(3 1 2) ordered TiRu$_{2}$Sn$_{0.5}$Si$_{0.5}$ surface (P4/mmm)
functional: r2SCAN meta-GGA
γ$_{surf}$: 2.7 J/m²

LaCmPo6 (Amm2)
functional: r²SCAN+rVV10
electric field gradient (EFG) V$_{zz}$ at lanthanum nuclei: 0.32 ×10²¹ V/m²
η of the EFG at La: 0.29
magnitude of the La quadrupole coupling constant: 1.58 MHz
highest NQR transition frequency for La: 0.337 MHz

Ga$_{2}$B$_{3}$ (P1)
functional: r2SCAN meta-GGA
density: 4.65 g/cc
energy relative to the most stable decomposition products: 57 meV per atom
E$_{coh}$ per atom: 4.79 eV per atom
density of states at the Fermi energy: 0.11 per eV per atom

TaNiPdPt (I-4m2)
functional: r2SCAN meta-GGA
unscreened Drude plasma energy: 4.24 eV
minimum unscreened ħω_p over polarizations: 4.07 eV
energy of the lowest plasmon mode: 20.81 eV
onset of interband transitions: 0.47 eV
opaque-surface solar absorptance α$_{sol}$: 46 %
visible light transmittance of a 10 nm film: 13 %

Hf$_{2}$PdGa$_{2}$ (P4/mbm)
functional: r2SCAN meta-GGA
mean imaginary part of the interband dielectric function from 800 to 2500 nm: 23

MnGeO (Imm2), at T = 300 K
functional: r2SCAN meta-GGA
median phonon group velocity (heat-carrying modes, κ$_{max}$ direction): 2.1 km s⁻¹
median lifetime of phonons carrying heat along the best-conducting direction: 1.8 ps

Mn$_{3}$Rh$_{4}$Al (Pmmm)
functional: r2SCAN meta-GGA
NN Rh–Al separation: 2.57 Å
NN Mn–Rh separation: 2.61 Å

CsAgAl$_{2}$Cl$_{8}$ (P-3)
functional: r²SCAN+rVV10
formation energy relative to the convex hull: 0.0 meV per atom
E$_{coh}$ per atom: 3.64 eV per atom
density: 2.97 g/cc

LaAl2Si2 (P-3m1), neutral Al interstitial, 45-atom cell
functional: MS1
electronic density of states near the Fermi level (within about 0.4 eV): 0.320 states/eV per atom

BiPO4 (C2/c)
functional: HSE06 hybrid DFT
computed minimum direct energy gap: 3.97 eV
computed band gap including spin-orbit coupling: 3.45 eV
observed: BiPO4 (phase not stated): band gap 4.2 eV (approximate value)

Cd$_{2}$HgZn$_{3}$S$_{6}$ (P3m1)
functional: Stillinger-Weber (force field)
bulk modulus: 82 GPa

tin(IV) sulfide (SnS$_{2}$) (Fd-3m), S vacancy
functional: r²SCAN with HSE06 band edges
number of unpaired electrons (q = +2): 0.00
number of unpaired electrons (q = +1): 1
number of unpaired electrons (q = 0): 0.00

(1 1 0) CeIr$_{2}$ surface (Fd-3m), CeIr-terminated, with Ir beneath and, on the other side, Ir-terminated, with CeIr beneath
functional: r2SCAN meta-GGA
average surface formation energy: 2.01 J/m²
mean surface stress (f$_{xx}$ + f$_{yy}$)/2 (tension positive): 1.9 N/m

BaRhSn (P21/c)
functional: r2SCAN meta-GGA
Ba 5d PDOS at E$_{F}$ (states/eV/Ba atom): 0.31
Rh 4d PDOS at E$_{F}$ (states/eV/Rh atom): 0.49
Sn 5s PDOS at E$_{F}$ (states/eV/Sn atom): 0.033
Sn 5p PDOS at E$_{F}$ (states/eV/Sn atom): 0.59

BaSrAuBi (F-43m)
functional: r²SCAN+rVV10
number of 5p electrons per barium atom in filled states: 6.0
Ba 5p-band center vs. VBM (occupied states): -13.67 eV
number of 5d electrons per gold atom in filled states: 9.9
Au 5d-band center vs. VBM (occupied states): -3.72 eV
number of 6s electrons per bismuth atom in filled states: 1.8
Bi 6s-band center vs. VBM (occupied states): -9.98 eV

IrSi$_{2}$ (Fm-3m)
functional: r2SCAN meta-GGA
elastic shear modulus: 28.4 GPa
Young's modulus: 81.5 GPa
Poisson coefficient: 0.43
density: 9.02 g/cc
inverse volume compressibility: 201 GPa
universal elastic anisotropy index: 1.4